DFT results

Co3InSnS2 (R-3m); DFT (r2SCAN); isochoric heat capacity (50 K): 39.2 J/(mol K); isochoric heat capacity (100 K): 90.3 J/(mol K); isochoric heat capacity (200 K): 139.3 J/(mol K); isochoric heat capacity (298 K): 156.1 J/(mol K); isochoric heat capacity (600 K): 169.4 J/(mol K); isochoric heat capacity (1000 K): 172.9 J/(mol K)
Mn$_{4}$Y$_{8}$Ba$_{5}$O$_{21}$ (I4/m); r2SCAN+U; isochoric heat capacity (50 K): 152 J/(mol K); isochoric heat capacity (100 K): 391 J/(mol K); isochoric heat capacity (200 K): 680 J/(mol K); isochoric heat capacity (298 K): 802 J/(mol K); isochoric heat capacity (600 K): 904 J/(mol K); isochoric heat capacity (1000 K): 931 J/(mol K)
Ba2FeSbS5 (Pnma); r2SCAN+rVV10; isochoric heat capacity (50 K): 74.7 J/(mol K); isochoric heat capacity (100 K): 141.3 J/(mol K); isochoric heat capacity (200 K): 192.6 J/(mol K); isochoric heat capacity (298 K): 208.8 J/(mol K); isochoric heat capacity (600 K): 220.5 J/(mol K); isochoric heat capacity (1000 K): 223.2 J/(mol K)
C$_{6}$H$_{12}$MnN$_{8}$O$_{2}$ (C2/c); r2SCAN+rVV10; isochoric heat capacity (50 K): 78 J/(mol K); isochoric heat capacity (100 K): 154 J/(mol K); isochoric heat capacity (200 K): 246 J/(mol K); isochoric heat capacity (298 K): 319 J/(mol K); isochoric heat capacity (600 K): 470 J/(mol K); isochoric heat capacity (1000 K): 571 J/(mol K)
Ga$_{4}$HgP$_{4}$Se (R3m); DFT (r2SCAN); isochoric heat capacity (50 K): 64 J/(mol K); isochoric heat capacity (100 K): 128 J/(mol K); isochoric heat capacity (200 K): 198 J/(mol K); isochoric heat capacity (298 K): 223 J/(mol K); isochoric heat capacity (600 K): 242 J/(mol K); isochoric heat capacity (1000 K): 247 J/(mol K)
Mn(HSO4)2 (P21/c); r2SCAN+U; isochoric heat capacity (50 K): 46 J/(mol K); isochoric heat capacity (100 K): 91 J/(mol K); isochoric heat capacity (200 K): 148 J/(mol K); isochoric heat capacity (298 K): 190 J/(mol K); isochoric heat capacity (600 K): 257 J/(mol K); isochoric heat capacity (1000 K): 289 J/(mol K)
Sn$_{3}$Sr$_{5}$ (I4/mcm); DFT (r2SCAN); isochoric heat capacity (50 K): 117.6 J/(mol K); isochoric heat capacity (100 K): 172.0 J/(mol K); isochoric heat capacity (200 K): 192.0 J/(mol K); isochoric heat capacity (298 K): 196.0 J/(mol K); isochoric heat capacity (600 K): 198.4 J/(mol K); isochoric heat capacity (1000 K): 199.2 J/(mol K)
Hf$_{2}$ON$_{2}$ (I4/mmm); DFT (r2SCAN); isochoric heat capacity (50 K): 18.0 J/(mol K); isochoric heat capacity (100 K): 44.5 J/(mol K); isochoric heat capacity (200 K): 75.5 J/(mol K); isochoric heat capacity (298 K): 93.5 J/(mol K); isochoric heat capacity (600 K): 114.5 J/(mol K); isochoric heat capacity (1000 K): 120.5 J/(mol K)
Sb$_{3}$AsS$_{6}$ (P2$_{1}$/m); r2SCAN+rVV10; isochoric heat capacity (50 K): 83 J/(mol K); isochoric heat capacity (100 K): 157 J/(mol K); isochoric heat capacity (200 K): 216 J/(mol K); isochoric heat capacity (298 K): 233 J/(mol K); isochoric heat capacity (600 K): 245 J/(mol K); isochoric heat capacity (1000 K): 248 J/(mol K)
BiZnCa$_{2}$As (P2$_{1}$/m); r2SCAN+rVV10; isochoric heat capacity (50 K): 52.5 J/(mol K); isochoric heat capacity (100 K): 91.0 J/(mol K); isochoric heat capacity (200 K): 114.0 J/(mol K); isochoric heat capacity (298 K): 119.5 J/(mol K); isochoric heat capacity (600 K): 123.5 J/(mol K); isochoric heat capacity (1000 K): 124.0 J/(mol K)
IrSbS (Pca21); DFT (r2SCAN); isochoric heat capacity (50 K): 14.1 J/(mol K); isochoric heat capacity (100 K): 38.4 J/(mol K); isochoric heat capacity (200 K): 60.6 J/(mol K); isochoric heat capacity (298 K): 67.8 J/(mol K); isochoric heat capacity (600 K): 72.9 J/(mol K); isochoric heat capacity (1000 K): 74.1 J/(mol K)
Rb2MoO3(SeO3) (Pnma); DFT (r2SCAN); isochoric heat capacity (50 K): 68 J/(mol K); isochoric heat capacity (100 K): 117 J/(mol K); isochoric heat capacity (200 K): 168 J/(mol K); isochoric heat capacity (298 K): 196 J/(mol K); isochoric heat capacity (600 K): 231 J/(mol K); isochoric heat capacity (1000 K): 242 J/(mol K)